## Ca2PI (R-3m)
r2SCAN+rVV10 and r2SCAN results
band center of the strongest IR absorption: 260 1/cm
IR intensity of the most intense mode: 1188 km/mol
total IR intensity: 1651 km/mol
frequency of the highest polar LO mode: 339 1/cm

## Ba2LaMoO6 (C2/m)
r2SCAN+U and HSE06 results
band center of the strongest IR absorption: 491 1/cm
IR intensity of the most intense mode: 2466 km/mol
total IR intensity: 13421 km/mol
frequency of the highest polar LO mode: 718 1/cm

## Cu2ZnHfS4 (I-42m)
r2SCAN meta-GGA results
band center of the strongest IR absorption: 344 1/cm
IR intensity of the most intense mode: 767 km/mol
total IR intensity: 1840 km/mol
frequency of the highest polar LO mode: 377 1/cm

## ferroelectric CDP
r2SCAN meta-GGA results
band center of the strongest IR absorption: 2622 1/cm
IR intensity of the most intense mode: 3111 km/mol
total IR intensity: 10737 km/mol
frequency of the highest polar LO mode: 3044 1/cm

## Na2NiGaF7 (Imma)
r2SCAN+U and HSE06 results
band center of the strongest IR absorption: 528 1/cm
IR intensity of the most intense mode: 340 km/mol
total IR intensity: 2197 km/mol
frequency of the highest polar LO mode: 610 1/cm

## cobalt hydroxychloride (Co2(OH)3Cl) (C2/m)
r2SCAN+U and HSE06 results
band center of the strongest IR absorption: 3721 1/cm
IR intensity of the most intense mode: 793 km/mol
total IR intensity: 3933 km/mol
frequency of the highest polar LO mode: 3739 1/cm

## B4TeO8 (C2/c)
r2SCAN meta-GGA results
band center of the strongest IR absorption: 886 1/cm
IR intensity of the most intense mode: 2816 km/mol
total IR intensity: 14975 km/mol
frequency of the highest polar LO mode: 1342 1/cm

## ZnMnIn2O6 (R3)
r2SCAN+U and HSE06 results
band center of the strongest IR absorption: 474 1/cm
IR intensity of the most intense mode: 4046 km/mol
total IR intensity: 8042 km/mol
frequency of the highest polar LO mode: 670 1/cm

## CsPd2F5 (Imma)
r2SCAN and HSE06 results
band center of the strongest IR absorption: 506 1/cm
IR intensity of the most intense mode: 508 km/mol
total IR intensity: 1609 km/mol
frequency of the highest polar LO mode: 570 1/cm

## bowieite (rhodium sesquisulfide)
r2SCAN meta-GGA results
band center of the strongest IR absorption: 400 1/cm
IR intensity of the most intense mode: 123 km/mol
total IR intensity: 532 km/mol
frequency of the highest polar LO mode: 417 1/cm

## Ag2Ru2O7 (C2/m)
r2SCAN and HSE06 results
band center of the strongest IR absorption: 638 1/cm
IR intensity of the most intense mode: 2571 km/mol
total IR intensity: 8381 km/mol
frequency of the highest polar LO mode: 866 1/cm

## Hf2TiPt4Sb4 (I-42m)
r2SCAN meta-GGA results
band center of the strongest IR absorption: 170 1/cm
IR intensity of the most intense mode: 573 km/mol
total IR intensity: 1439 km/mol
frequency of the highest polar LO mode: 261 1/cm

## Ga4TiO8 (C2/m)
r2SCAN meta-GGA results
band center of the strongest IR absorption: 516 1/cm
IR intensity of the most intense mode: 2167 km/mol
total IR intensity: 12289 km/mol
frequency of the highest polar LO mode: 805 1/cm

## InGeS3 (C2/m)
r2SCAN+rVV10 and r2SCAN results
band center of the strongest IR absorption: 320 1/cm
IR intensity of the most intense mode: 343 km/mol
total IR intensity: 1724 km/mol
frequency of the highest polar LO mode: 414 1/cm

## LFP (LiFePO4) (Cmcm)
r2SCAN+U and HSE06 results
band center of the strongest IR absorption: 955 1/cm
IR intensity of the most intense mode: 1063 km/mol
total IR intensity: 4648 km/mol
frequency of the highest polar LO mode: 1160 1/cm

## GdTiO3 (Pnma)
PBEsol+U results
band center of the strongest IR absorption: 359 1/cm
IR intensity of the most intense mode: 785 km/mol
total IR intensity: 4873 km/mol
frequency of the highest polar LO mode: 649 1/cm